Simulation summary

Calculations on Sr4CrTaO8 (Cmmm) with r2SCAN+U yield a G-modulus of 81.0 GPa, a modulus of elasticity of 203 GPa, a Poisson's ratio ν of 0.25, a ρ_calc of 6.07 g/cc, a bulk modulus (K) of 137 GPa and a universal anisotropy of 0.15.
Calculations on Cs2SnTe3 (C2/m) with r2SCAN+rVV10 yield a formation energy of -0.88 eV per atom.
Calculations on Zn migration by the interstitial mechanism in TiO2 (I41/amd) (anatase, charge +2) with r2SCAN yield a 3D migration energy barrier E_m of 0.64 eV.
With r2SCAN, we obtain for Ga2Mn3Si4 (Cmcm) a maximum on-site magnetic moment of 1.54 μ_B, a saturation magnetization of 0.00 T, a magnitude of the spin polarization at the Fermi level of 0.00 % and a FM stabilisation energy against the most favourable competing order of -69.6 meV per magnetic atom.
With r2SCAN, we obtain for HfRh2Pd (P4/mmm) an ω_p of 5.37 eV, a root-mean-square Fermi velocity of 4.52 ×10⁵ m/s, a figure of merit ρ_0λ of 8.28 ×10⁻¹⁶ Ω m², an ω_p,min of 5.16 eV, a plasma frequency along the direction where it is highest of 5.47 eV and a resistivity scaling figure of merit ρλ for the best axis of 7.89 ×10⁻¹⁶ Ω m².
With r2SCAN+rVV10 with HSE06 band edges, we obtain for the cubic CdS(110)/tetragonal InGaAs2(100) [zincblende (110)] heterojunction (remark: not checked against measurements) a ΔE_v (CdS relative to InGaAs2) of -1.42 eV and a ΔE_c (CdS relative to InGaAs2) of 0.13 eV.
With LDA, we obtain for AgCa2Sb (Fm-3m) a Voigt–Reuss–Hill shear modulus of 29.21 GPa, an aggregate Young's modulus Y (VRH) of 73.40 GPa, a single-crystal elastic constant C11 of 86.37 GPa, a single-crystal elastic constant C12 of 32.23 GPa, a single-crystal elastic constant C44 of 30.73 GPa and a ν_VRH of 0.257.
Calculations on TlVCl4 (I41/amd) with r2SCAN+U+rVV10 yield a Tl 6s orbital occupancy per atom of 2.0, an occupied Tl 6s band centre relative to the VBM of -3.59 eV, a Tl 6p orbital occupancy per atom of 0.7, a V 3d orbital occupancy per atom of 3.4, an occupied V 3d band centre relative to the VBM of -2.23 eV and a Cl 3p orbital occupancy per atom of 5.4.
Calculations on Ag2PbPdBr8 (P2/m) with r2SCAN+rVV10 yield a formation energy of -0.49 eV per atom.
Calculations on CsF5Zr (P4/mmm) with r2SCAN yield an electric field gradient V_zz at Cs of -5.32 ×10²¹ V/m², an asymmetry parameter of the electric field gradient at Cs of 0.00, an absolute value of eQV_zz/h at the cesium nucleus of 0.441 MHz, a highest zero-field quadrupole resonance frequency of the Cs nuclei of 0.094 MHz, an electric field gradient V_zz at Zr of 16.1 ×10²¹ V/m² and an asymmetry parameter of the electric field gradient at Zr of 0.00.
With r2SCAN, we obtain for BaAgGa2Al (I-4m2) a lightness in the CIE L*a*b* color space of 79, a color coordinate a* of -3, a yellowness (b*) of 0.00 and a chroma (C*_ab) of 3.
Calculations on BaSr2Te4Zn (P2/m) with rMS-RPBEl yield a computed minimum direct band gap of 0.760 eV.